Calculated properties

When bismuth diselenide (#12) is calculated with r²SCAN+rVV10, the energy above hull (E$_{hull}$) is 37 meV atom⁻¹, the crystal binding energy relative to isolated atoms is 2.98 eV/atom, the density is 6.91 g/cm³ and the E$_{form}$ (SOC) is -0.248 eV/atom.

We ran r²SCAN+rVV10 on Ge$_{2}$SiAs$_{3}$ (#12) and found that its mean atomic volume is 23 Å3/atom.

We ran DFT (r2SCAN) on Sc$_{5}$Ir$_{4}$In (#123) and found that its ΔE$_{f}$ is -1.0 eV/atom.

When MoIr2 (Cmcm) is calculated with DFT (r2SCAN), the average DOS within approximately ±0.2 eV of the Fermi level is 0.587 states/eV per atom, the directionally averaged bare plasma frequency is 4.749 eV and the directionally averaged resistivity–mean free path product is 11.60 10⁻¹⁶ Ω m².

We ran r²SCAN+SOC on holes in AgCu2SbS4 (I-42m) (remark: The undoped crystal's own electrons and holes change the coefficient by 10 μV/K or more up to 10¹⁹ per cm³ at 300 K, up to 10²⁰ at 600 K and up to 10²⁰ at 900 K, and the second set's often at heavier doping and lower temperature too. Those values, of which some even have their sign reversed, hang on the gap, and on giving electrons and holes the same relaxation time. r2SCAN usually makes a gap too narrow. HSE06 gives these bands a gap of 0.72 eV) and found that its maximum PF/τ at 300 K is 14 ×10¹⁰ W/(m K² s), its maximum PF/τ at 600 K is 43 ×10¹⁰ W/(m K² s) and its maximum PF/τ at 900 K is 68 ×10¹⁰ W/(m K² s).

We ran r²SCAN+U on Ba$_{4}$Mn$_{3}$HfO$_{12}$ (#166) and found that its incompressibility is 135 GPa.

We ran DFT (r2SCAN) on Ti$_{5}$CuSb$_{2}$ (#140) and found that its mean on-site force constant Φ$_{ii}$ of Ti is 123 N/m, its mean on-site force constant Φ$_{ii}$ of Cu is 105 N/m and its mean on-site force constant Φ$_{ii}$ of Sb is 175 N/m.

When Mn16GeC4 (C2/m) is calculated with DFT (r2SCAN), the C 2p orbital occupancy per atom is 3.6 and the occupied C 2p band center relative to the Fermi level is -4.89 eV.